Compound	Space group	System	Method	Remark	Result
Ca4SbNTe	Cmcm, No. 63	-	r2SCAN+rVV10	-	electron effective mass along c 0.25 mₑ; effective electron mass in the a direction 0.25 mₑ; electron m* (∥ b) 1.1 mₑ
NbRhBa2O6	P6_3/mmc, No. 194	calculated at 300 K	r2SCAN	-	single-grain lattice thermal conductivity κl (a axis, 100 nm grain) 3.3 W/(m K); lattice thermal conductivity along the b axis within a single 100 nm grain 3.3 W/(m K); κL ∥ c (within one 100 nm grain) 3.1 W/(m K)
YNa2IO6	P2_1/c, No. 14	-	r2SCAN	-	electron effective mass mn* (density of states) 0.96 mₑ; effective conduction band density of states (300 K) 2.4e+19 cm^-3; E_CB2 − E_CB1 0.00 eV; hole effective mass mh* 9.4 mₑ; hole DOS mass mdh 21 mₑ; effective valence band density of states (300 K) 2.4e+21 cm^-3
BaAl4O7	Pmn21	K on Ba's site, in the growth that favours it most	r2SCAN with HSE06 band edges	further charges may be stable	E_f(q = 0, EF = E_VBM) 1.56 eV; E_f(q = -1, EF = E_VBM) 3.27 eV
lithium trisilicate (Li2Si3O7)	Pbcm, No. 57	-	r2SCAN	-	static dielectric constant 5
Bi3PdCa3	C2/m, No. 12	-	r2SCAN+rVV10	-	per-atom electron population of the occupied Pd(4d) states 9.5; occupied Pd 4d band center relative to the Fermi level -2.90 eV; per-atom electron population of the occupied Bi(6s) states 1.8; occupied Bi 6s band center relative to the Fermi level -10.94 eV; per-atom electron population of the occupied Bi(6p) states 4.2; occupied Bi 6p band center relative to the Fermi level -2.41 eV
Au3AgBa8	R-3m, No. 166	-	r2SCAN+rVV10	-	number of electrons per f.u. not assigned to any atom 0.02
Al4NPAs2	Pmm2	C substituting for N, 1 in 4	LDA	-	DOS near EF (about ±0.4 eV) 0.164 states/eV per atom
Co3Ag2Ni3	P3m1	-	LDA	doubtful: it includes the strain energy of another functional's geometry	heat of formation 0.2 eV atom⁻¹
PdFr2H6	Fm-3m, No. 225	-	HSE06	-	calculated energy band gap 4.4 eV
C3H5N7O7	Pc, No. 7	-	r2SCAN+rVV10	-	H–O nearest-neighbor distance 0.99 Å; H–N nearest-neighbor distance 1.03 Å; C–H nearest-neighbor distance 1.08 Å; O–N nearest-neighbor distance 1.22 Å; closest N–N contact distance 1.28 Å; C–N nearest-neighbor distance 1.34 Å
AlIn4AsN2Sb2	Cm, No. 8	-	r2SCAN	-	heat of formation -0.1 eV atom⁻¹
CuBa5C2O2	C2/m, No. 12	-	r2SCAN	-	heat of formation -1.1 eV atom⁻¹
AuKSe	Cmcm, No. 63	N(Se), Δμ at the growth limit of lowest defect ΔHf	r2SCAN+rVV10 with HSE06 band edges	-	E_f(q = +1, EF = E_VBM) 3.82 eV; E_f(q = 0, EF = E_VBM) 3.71 eV; E_f(q = -1, EF = E_VBM) 5.34 eV
HfMnF6	C2/m, No. 12	-	r2SCAN+U+rVV10	-	exfoliation energy normalised by in-plane area 19.5 meV/Å^2; E_exf per atom 65 meV atom⁻¹; monolayer ionization potential 7.57 eV
lithium cobalt silicate (Li2CoSiO4)	Pna2_1, No. 33	calculated at 300 K	r2SCAN+U	-	lattice component of thermal conductivity (κl) 12 W/(m K); phonon thermal conductivity of the isotopically pure crystal 12 W/(m K); lattice thermal conductivity κL for 100 nm grains 6.0 W/(m K); lattice contribution to the thermal diffusivity 4.2 mm²/s; CV per unit volume 2.76 MJ/(m³ K); mode-heat-capacity-weighted average anharmonic linewidth as a percentage of frequency 1.2